Simulation summary

Task: estimate the PET-OMat-S (machine-learned potential) result for Ba2La2O5 (space group P21/c) (+1.5% biaxial strain in the (001) plane).
Answer: V/N 19.0 Å3/atom

Task: estimate the HSE06 result for Th3P4-type Ti3N4 (space group I-43d).
Answer: net magnetic moment μ 0.00 μB per atom

Task: estimate the MACE-MPA-0 (machine-learned potential) result for ScNi$_{4}$Cu (space group F-43m, #216).
Answer: frequency of the lowest Γ-point optical mode (negative values denote imaginary frequencies) 107.2 cm^-1

Task: estimate the r2SCAN+rVV10 result for Li$_{4}$Y$_{3}$NpTe$_{8}$ (space group R-3m, #166).
Answer: saturation magnetisation μ_0M_s 0.10 T

Q: What does r2SCAN give for YSi$_{2}$TaO$_{8}$ (space group I-4m2, #119)?
A: The hole effective mass (harmonic mean over directions) is 2.505 m_0.

Q: What does r2SCAN+rVV10 give for melt-quenched amorphous SiLaON (30.2 at.% Si, 11.8 at.% La, 18 at.% O and 40 at.% N) (remark: a learned potential made the glass)?
A: The average Born effective charge of La is 4.07 e, the average Born effective charge of N is -2.58 e, the average Born effective charge of O is -2.22 e and the average Born effective charge of Si is 3.17 e.

Q: What does r2SCAN give for the weberite-type Na$_{2}$Te$_{2}$O$_{7}$ (121) surface (remark: may be polar)?
A: The E$_{surf}$ is 1.15 J/m^2.

Task: estimate the PBEsol result for Na3HF2 (space group P-3m1).
Answer: frequency of the lowest Γ-point optical mode (negative values denote imaginary frequencies) 116.1 cm^-1

Q: What does r2SCAN+U give for the O3-sodium chromite (10-14) surface (space group R-3m, #166) (outermost layer O, subsurface NaCr)?
A: The vertical relaxation of surface oxygen (negative towards the centre of the slab) is -0.03 angstrom.

Task: estimate the r2SCAN+rVV10 shifted to the HSE06 gap result for La2Te2S (space group Cmc21).
Answer: calculated offset of the absorption onset above the band gap 0.33 eV, direct absorption onset at α = 10 μm⁻¹ 2.73 eV, absorption coefficient at 589 nm from direct transitions 0.73 per μm and ideal PCE at 0.5 μm absorber thickness (direct transitions only) 19.3 %

Q: What does PET-OMAD-S (machine-learned potential) give for MgZrAuAg (space group F-43m)?
A: The V/N is 18.3 Å3/atom.

Q: What does r2SCAN give for Ca$_{3}$RuO (space group Pm-3m, #221)?
A: The heat of formation is -1.02 eV atom⁻¹.

Q: What does HSE06 with spin–orbit coupling give for p-type conduction in sylvanite (AgAuTe$_{4}$)?
A: The S at carrier concentration 1e+18 cm⁻³ and T = 600 K is -6 uV/K, the S at carrier concentration 1e+19 cm⁻³ and T = 600 K is 89 uV/K, the S at carrier concentration 1e+20 cm⁻³ and T = 600 K is 169 uV/K and the S at carrier concentration 1e+21 cm⁻³ and T = 600 K is 74 uV/K.

Task: estimate the revPBE0 result for LiIrSe2 (space group R-3m) (+3% biaxial strain in the (11-20) plane, other dimensions held).
Answer: calculated lowest direct bandgap 2.566 eV

Q: What does r2SCAN give for CuNiIrS$_{4}$ (space group Imma, #74)?
A: The V/N is 16.3 Å3/atom.

Q: What does r2SCAN give for YScIn2O6 (space group R3)?
A: The m$_{e}$* is 0.41 m_0.

Q: What does r2SCAN give for the Ag$_{3}$BiCd$_{2}$O$_{6}$ (001) surface (space group C2/m, #12) (outermost layer a half layer of Ag, subsurface 3 O)?
A: The vertical relaxation of surface silver (negative towards the centre of the slab) is -0.71 angstrom.

Q: What does r2SCAN give for Y$_{2}$Fe$_{2}$Rh$_{3}$B$_{4}$ (space group Fmmm, #69)?
A: The N(E$_{F}$) is 0.37 per eV per atom.

Q: What does r2SCAN+rVV10 give for melt-quenched amorphous Te-Ge-Sb (32 at.% Ge and 15 at.% Sb, balance Te) (remark: a learned potential made the glass)?
A: The mass density is 5.64 g/cc.

Q: What does r2SCAN give for ordered V$_{2}$CSn$_{0.5}$Ge$_{0.5}$ (space group P-6m2, #187) (1/1 superlattice)?
A: The ρ is 6.927 g/cc, the avg. NN distance r$_{NN}$ is 2.212 angstrom, the unit-cell edge length a is 3.050 angstrom, the c-axis length is 12.47 angstrom, the average nearest-neighbor distance around Sn (CN = 12) is 2.952 angstrom and the average nearest-neighbor distance around Ge (CN = 12) is 2.829 angstrom.

Task: estimate the r2SCAN result for VPt$_{6}$Ga (space group P4/mmm, #123).
Answer: elastic constant C$_{11}$ 347 GPa, elastic constant C$_{12}$ 196 GPa, elastic constant C$_{13}$ 198 GPa, elastic constant C$_{33}$ 339 GPa, elastic constant C$_{44}$ 97.7 GPa and elastic constant C$_{66}$ 109 GPa

Task: estimate the r2SCAN result for Zr$_{3}$Se$_{4}$Te$_{2}$ (space group P-3m1, #164) (remark: doubtful: it includes the strain energy of another functional's geometry).
Answer: heat of formation -1.40 eV atom⁻¹

Task: estimate the r2SCAN result for La$_{2}$NiPN (space group P2$_{1}$/m, #11).
Answer: heat of formation -1.33 eV atom⁻¹

Q: What does r2SCAN give for ScCoCuSi$_{2}$ (space group I-4m2, #119)?
A: The N(E$_{F}$) is 0.31 per eV per atom.